First-principles data

Task: estimate the RPBE result for chromium aluminum carbide MAX phase (space group P6₃/mmc, No. 194).
Answer: unit cell volume (8 atoms) 91.36 Å³ and volume per atom 11.42 Å³

Q: What does r²SCAN give for PbSnSe₂ (space group R3m, No. 160)?
A: The unit cell volume (hexagonal axes) is 357.1 Å³ and the number of atoms in the cell is 12.

Q: What does HSE06 give for Rh₂AlSi₂ (space group P3̄m1, No. 164)?
A: The unit cell volume is 70.98 Å³ and the number of atoms in the cell is 5.

Q: What does r²SCAN give for CaSn₂S₃ (space group P3̄m1, No. 164)?
A: The unit cell volume (6 atoms) is 146.8 Å³ and the volume per atom is 24.47 Å³.

Q: What does PBE give for InGa₃O₆ (space group R3, No. 146)?
A: The unit cell volume (hexagonal axes) is 323.8 Å³ and the number of formula units Z is 3.

Q: What does r²SCAN give for La2MgNi9 (space group R3m)?
A: The unit cell volume (hexagonal axes) is 514.4 Å³ and the number of formula units Z is 3.

Task: estimate the revTPSS result for perovskite potassium cobalt fluoride (space group Pm3̄m, No. 221).
Answer: unit cell volume 67.75 Å³ and number of atoms in the cell 5

Task: estimate the PBEsol+D3(BJ) result for BaSnSeO₆ (space group P312, No. 149).
Answer: unit cell volume 134.0 Å³, number of formula units Z 1 and volume per atom 14.88 Å³

Task: estimate the PBE result for Cs₂Pb₂Cl₃I₃ (space group Pmm2, No. 25).
Answer: unit cell volume 452.7 Å³ and number of formula units Z 1

Task: estimate the r²SCAN result for BaRh₂In₂ (space group C2/m, No. 12).
Answer: unit cell volume 243.8 Å³, number of formula units Z 2 and volume per atom 24.38 Å³

Q: What does SevenNet-l3i5+D3(BJ) (machine-learned potential) give for Ca2PbBr6 (space group P-31m)?
A: The unit cell volume is 302.1 Å³ and the number of atoms in the cell is 9.

Task: estimate the r²SCAN result for FeSe (space group Pnma).
Answer: unit cell volume 136.6 Å³, number of atoms in the cell 8 and volume per atom 17.08 Å³

Task: estimate the LDA result for Sr₂AlVO₆ (space group Fm3̄m, No. 225).
Answer: unit cell volume 418.9 Å³ and number of atoms in the cell 40

Q: What does r²SCAN give for Pb₄Sn₂Te₃Se₃ (space group C2/m, No. 12)?
A: The unit cell volume is 751.8 Å³ and the number of formula units Z is 2.

Task: estimate the PBEsol result for Ba₂Ga₃Al₄Ge (space group P4̄m2, No. 115).
Answer: unit cell volume 221.1 Å³ and number of formula units Z 1

Q: What does PBEsol give for YCrPd₆ (space group P4/mmm, No. 123) (remark: not the ground state)?
A: The unit cell volume (8 atoms) is 123.5 Å³.